DFT results

Formula  Symmetry  Theory  Result
Sc2Sn3Bi  I41/amd, tetragonal  r2SCAN  product of resistivity and electron mean free path along the least favourable axis 39.8 ×10⁻¹⁶ Ω m²
ordered RhGa0.5Al0.5  P4/mmm, tetragonal  r2SCAN  product of resistivity and electron mean free path along the least favourable axis 18.4 ×10⁻¹⁶ Ω m²
PdSiTe4  C2/m, monoclinic  r2SCAN+rVV10  product of resistivity and electron mean free path along the least favourable axis 86.8 ×10⁻¹⁶ Ω m²
SrCu3  P63/mmc, hexagonal  r2SCAN  product of resistivity and electron mean free path along the least favourable axis 34.7 ×10⁻¹⁶ Ω m²
Sc2GaGe  Amm2, orthorhombic  r2SCAN  product of resistivity and electron mean free path along the least favourable axis 40.3 ×10⁻¹⁶ Ω m²
Sc3Hf2In3  Immm, orthorhombic  r2SCAN  product of resistivity and electron mean free path along the least favourable axis 77.2 ×10⁻¹⁶ Ω m²
La2Pt2In  P4/mbm  r2SCAN  product of resistivity and electron mean free path along the least favourable axis 17.4 ×10⁻¹⁶ Ω m²
CaRh2Al8  Pbam, orthorhombic  r2SCAN  product of resistivity and electron mean free path along the least favourable axis 111 ×10⁻¹⁶ Ω m²
ScPd5In4  P4/mmm, tetragonal  r2SCAN  product of resistivity and electron mean free path along the least favourable axis 14.6 ×10⁻¹⁶ Ω m²
NiAuGa4  P4/mmm  r2SCAN  product of resistivity and electron mean free path along the least favourable axis 13.7 ×10⁻¹⁶ Ω m²
Sc6In3Ga  P21/m  r2SCAN  product of resistivity and electron mean free path along the least favourable axis 45.0 ×10⁻¹⁶ Ω m²; transport spin polarization P_t -14 %
TiRh4Zn2Sn  P4/mmm, tetragonal  r2SCAN  product of resistivity and electron mean free path along the least favourable axis 22.1 ×10⁻¹⁶ Ω m²
Ni6Ge2Sb  P-62m, hexagonal  r2SCAN  product of resistivity and electron mean free path along the least favourable axis 17.0 ×10⁻¹⁶ Ω m²
CrPd9Al2  P4/mmm, tetragonal  r2SCAN  product of resistivity and electron mean free path along the least favourable axis 17.8 ×10⁻¹⁶ Ω m²
silver tellurate (Ag2TeO4)  Pbam, orthorhombic  r2SCAN  product of resistivity and electron mean free path along the least favourable axis 842 ×10⁻¹⁶ Ω m²
Cu2AsS4  I-42m, tetragonal  r2SCAN  product of resistivity and electron mean free path along the least favourable axis 25.2 ×10⁻¹⁶ Ω m²; transport spin polarization P_t -41 %
Co5Ir  C2/m, monoclinic  r2SCAN  product of resistivity and electron mean free path along the least favourable axis 7.95 ×10⁻¹⁶ Ω m²; transport spin polarization P_t 19 %
ScNiPt4Ga2  P4/mmm, tetragonal  r2SCAN  product of resistivity and electron mean free path along the least favourable axis 19.9 ×10⁻¹⁶ Ω m²; transport spin polarization P_t 34 %
Nb5Pd4Si4  I4/m, tetragonal  r2SCAN  product of resistivity and electron mean free path along the least favourable axis 19.5 ×10⁻¹⁶ Ω m²
In2GaSn  P4/mmm, tetragonal  r2SCAN  product of resistivity and electron mean free path along the least favourable axis 8.29 ×10⁻¹⁶ Ω m²
SrNi2Al  P63/mmc, hexagonal  r2SCAN  product of resistivity and electron mean free path along the least favourable axis 48.9 ×10⁻¹⁶ Ω m²
Sr4Pd3P  Pmm2  r2SCAN  product of resistivity and electron mean free path along the least favourable axis 89.9 ×10⁻¹⁶ Ω m²
Mn2Pd4Pt3  C2/m, monoclinic  r2SCAN  product of resistivity and electron mean free path along the least favourable axis 20.5 ×10⁻¹⁶ Ω m²
Ti4VRu5  P4/mmm, tetragonal  r2SCAN  product of resistivity and electron mean free path along the least favourable axis 30.7 ×10⁻¹⁶ Ω m²
ZrTi2Fe3  P4/mmm  r2SCAN  product of resistivity and electron mean free path along the least favourable axis 12.3 ×10⁻¹⁶ Ω m²; transport spin polarization P_t 39 %
YPd2Sn2  P4/nmm, tetragonal  r2SCAN  product of resistivity and electron mean free path along the least favourable axis 16.2 ×10⁻¹⁶ Ω m²
ScZnInSn  Pmmm, orthorhombic  r2SCAN  product of resistivity and electron mean free path along the least favourable axis 12.0 ×10⁻¹⁶ Ω m²
Y5As4S  Immm, orthorhombic  r2SCAN  product of resistivity and electron mean free path along the least favourable axis 38.3 ×10⁻¹⁶ Ω m²
ScCo3Al2  P-3m1, trigonal  r2SCAN  product of resistivity and electron mean free path along the least favourable axis 25.5 ×10⁻¹⁶ Ω m²
MgPd7Si2  I4/mmm, tetragonal  r2SCAN  product of resistivity and electron mean free path along the least favourable axis 20.3 ×10⁻¹⁶ Ω m²
Y11Ag4In9  Cmmm, orthorhombic  r2SCAN  product of resistivity and electron mean free path along the least favourable axis 65.2 ×10⁻¹⁶ Ω m²
Sr2MnIrO6  I4/m, tetragonal  r2SCAN+U  product of resistivity and electron mean free path along the least favourable axis 146 ×10⁻¹⁶ Ω m²